Bi2 Ge2 In1 Pt7 in I4/mmm
functional: r²SCAN
Ge 4s orbital occupancy per atom: 1.5
Ge 4s-band center vs. E_F (occupied states): -8.62 eV
Ge 4p orbital occupancy per atom: 2.6
Ge 4p-band center vs. E_F (occupied states): -3.48 eV
Bi 6s orbital occupancy per atom: 1.9
Bi 6s-band center vs. E_F (occupied states): -11.01 eV

Ca4 F5 N1 in Immm
functional: HSE06
calculated smallest direct band-gap energy E_g,dir: 3.57 eV
calculated band gap with SOC: 3.57 eV

Ca2S in R-3m
functional: r²SCAN+rVV10
average Bader volume of Ca: 20.2 Å³
average Bader volume of S: 33.1 Å³

Ba2 Ca1 F6 in Immm, fluorine vacancy, site 4h at 0 0.28 0.5
functional: DD-RSH-CAM
remark: further charges may be stable
donor level (0/+1) above E_v: 10.15 eV
donor level (0/+1) below E_c: 2.20 eV
acceptor level (-1/0) above E_v: 11.08 eV
acceptor level (-1/0) below E_c: 1.27 eV